Crystal & Space group & Case & Theory & Result \\
\hline
tetragonal CeZnSbO & P4/nmm & evaluated at temperature T = 300 K & r²SCAN & median speed (heat carriers along the worst direction) 1.4 km/s; median lifetime (heat carriers along the worst direction) 17 ps \\
monoclinic BaAu$_{2}$(SO$_{4}$)$_{4}$ & C2/m & evaluated at temperature T = 300 K & r²SCAN & median speed (heat carriers along the worst direction) 0.85 km/s \\
La4O4SeS2 & Amm2 & at 300 K & r²SCAN & median speed (heat carriers along the worst direction) 1.9 km/s; median lifetime (heat carriers along the worst direction) 27 ps \\
rhombohedral HgIn$_{4}$As$_{4}$Se & R3m & evaluated at temperature T = 300 K & r2SCAN+rVV10 & median speed (heat carriers along the best direction) 1.4 km/s; median lifetime (heat carriers along the best direction) 16 ps \\
hexagonal NaHg$_{2}$O$_{2}$I & P6$_{2}$22 & evaluated at temperature T = 300 K & r²SCAN & median speed (heat carriers along the worst direction) 1.1 km/s; median lifetime (heat carriers along the worst direction) 16 ps \\
orthorhombic CsCaP$_{3}$O$_{9}$ & Pnma & evaluated at temperature T = 300 K & r²SCAN & median speed (heat carriers) 2.1 km/s \\
orthorhombic UO$_{2}$Cl$_{2}$ & Pnma & evaluated at temperature T = 300 K & r²SCAN & median speed (heat carriers along the best direction) 1.6 km/s \\
orthorhombic Ba$_{2}$YScS$_{5}$ & Cmc2$_{1}$ & evaluated at temperature T = 600 K & r2SCAN+rVV10 & median speed (heat carriers along the best direction) 1.8 km/s; median lifetime (heat carriers along the best direction) 4.0 ps \\
yavapaiite-type BaGe(PO$_{4}$)$_{2}$ & - & evaluated at temperature T = 600 K & r²SCAN & median speed (heat carriers along the best direction) 2.5 km/s; median lifetime (heat carriers along the best direction) 0.62 ps \\
tetragonal AlPO$_{4}$ & I$\bar{4}$ & evaluated at temperature T = 300 K & r²SCAN & median speed (heat carriers) 4.3 km/s \\
trigonal LiCrS$_{2}$ & P$\bar{3}$m1 & evaluated at temperature T = 600 K & r²SCAN & median speed (heat carriers along the worst direction) 1.9 km/s; median lifetime (heat carriers along the worst direction) 2.3 ps \\
CaGe4O9 & C2 & at 600 K & r²SCAN & median speed (heat carriers along the best direction) 2.7 km/s; median lifetime (heat carriers along the best direction) 2.4 ps \\
V3MoS8 & Cm & at 600 K & r2SCAN+rVV10 & median speed (heat carriers along the best direction) 3.3 km/s; median lifetime (heat carriers along the best direction) 7.3 ps \\
monoclinic PdSeO$_{3}$ & P2$_{1}$/m & evaluated at temperature T = 600 K & r2SCAN+rVV10 & median speed (heat carriers along the worst direction) 1.2 km/s; median lifetime (heat carriers along the worst direction) 8.5 ps \\
monoclinic BaCuCrTe$_{3}$ & P2$_{1}$/m & evaluated at temperature T = 300 K & r2SCAN+rVV10 & median speed (heat carriers along the worst direction) 1.2 km/s; median lifetime (heat carriers along the worst direction) 17 ps \\
monoclinic Mn(SeO$_{4}$)$_{2}$ & C2/m & evaluated at temperature T = 300 K & r2SCAN+rVV10 & median speed (heat carriers) 2.6 km/s \\
BaCo4Sb2O12 & I4/m & at 600 K & r2SCAN+U & median speed (heat carriers along the best direction) 2.4 km/s; median lifetime (heat carriers along the best direction) 5.3 ps \\
monoclinic AuS & C2/m & evaluated at temperature T = 600 K & r2SCAN+rVV10 & median speed (heat carriers along the worst direction) 0.69 km/s; median lifetime (heat carriers along the worst direction) 19 ps \\
monoclinic LiUNbO$_{6}$ & P2$_{1}$/c & evaluated at temperature T = 300 K & r²SCAN & median speed (heat carriers along the best direction) 2.3 km/s; median lifetime (heat carriers along the best direction) 7.5 ps \\
Ca3CoScO6 & R-3c & at 300 K & r2SCAN+U & median speed (heat carriers along the worst direction) 3.1 km/s; median lifetime (heat carriers along the worst direction) 5.5 ps \\